Simulation summary

intermetallic Mg$_4$Sn$_3$ (space group #71); r²SCAN; ω$_p$: 7.57 eV; Fermi-surface rms average of v$_F$: 11.9 ×10⁵ m/s; λ × ρ$_0$: 10.8 ×10⁻¹⁶ Ω m²; ω$_p$,min: 6.61 eV; largest principal plasma frequency: 8.98 eV; product of resistivity and electron mean free path along the most favourable axis: 8.39 ×10⁻¹⁶ Ω m²
intermetallic Nb$_{12}$ZnGa$_3$ (space group #47); r²SCAN; ω$_p$: 3.84 eV; Fermi-surface rms average of v$_F$: 2.72 ×10⁵ m/s; λ × ρ$_0$: 9.88 ×10⁻¹⁶ Ω m²; ω$_p$,min: 3.72 eV; largest principal plasma frequency: 3.91 eV; product of resistivity and electron mean free path along the most favourable axis: 9.62 ×10⁻¹⁶ Ω m²
intermetallic Ba$_2$Au (space group #12); r2SCAN+rVV10; ω$_p$: 2.55 eV; Fermi-surface rms average of v$_F$: 3.32 ×10⁵ m/s; λ × ρ$_0$: 27.2 ×10⁻¹⁶ Ω m²; ω$_p$,min: 2.11 eV; largest principal plasma frequency: 3.04 eV; product of resistivity and electron mean free path along the most favourable axis: 20.2 ×10⁻¹⁶ Ω m²
ZrCoZn4 (space group Pmma); r²SCAN; ω$_p$: 2.45 eV; Fermi-surface rms average of v$_F$: 2.93 ×10⁵ m/s; λ × ρ$_0$: 26.3 ×10⁻¹⁶ Ω m²; ω$_p$,min: 2.10 eV; largest principal plasma frequency: 2.74 eV; product of resistivity and electron mean free path along the most favourable axis: 21.0 ×10⁻¹⁶ Ω m²
intermetallic Sc$_4$RhAl$_{12}$ (space group #229); r²SCAN; ω$_p$: 3.37 eV; Fermi-surface rms average of v$_F$: 5.31 ×10⁵ m/s; λ × ρ$_0$: 24.4 ×10⁻¹⁶ Ω m²